{"compound": "Cu2MoSe4", "space_group": "I-42m", "method": "r2SCAN + SOC", "remark": "The undoped crystal's own electrons and holes change the coefficient by 10 μV/K or more up to 10¹⁸ per cm³ at 900 K, and the second set's often at heavier doping and lower temperature too. Those values hang on the gap, and on giving electrons and holes the same relaxation time. r2SCAN usually makes a gap too narrow. HSE06 gives these bands a gap of 1.51 eV", "undoped Seebeck coefficient at 600 K in the density-of-states scattering model [μV/K]": 576, "undoped Seebeck coefficient at 900 K in the density-of-states scattering model [μV/K]": 419}
{"compound": "As2SeS2", "space_group": "R-3m", "method": "HSE06 + SOC", "undoped Seebeck coefficient at 600 K in the density-of-states scattering model [μV/K]": -863, "undoped Seebeck coefficient at 900 K in the density-of-states scattering model [μV/K]": -552}
{"compound": "AgScCr2O8·2H2O", "space_group": "P-1", "method": "r2SCAN + SOC", "remark": "The undoped crystal's own electrons and holes change the coefficient by 10 μV/K or more up to 10¹⁸ per cm³ at 900 K, and the second set's often at heavier doping and lower temperature too. Those values hang on the gap, and on giving electrons and holes the same relaxation time. r2SCAN usually makes a gap too narrow. HSE06 gives these bands a gap of 2.81 eV; The holes are so heavy that they may hop rather than move in bands, which the calculation assumes", "undoped Seebeck coefficient at 900 K in the density-of-states scattering model [μV/K]": -636}
{"compound": "B2 RuSi", "method": "HSE06 + SOC", "undoped Seebeck coefficient at 300 K in the density-of-states scattering model [μV/K]": -2, "undoped Seebeck coefficient at 600 K in the density-of-states scattering model [μV/K]": -5, "undoped Seebeck coefficient at 900 K in the density-of-states scattering model [μV/K]": -10}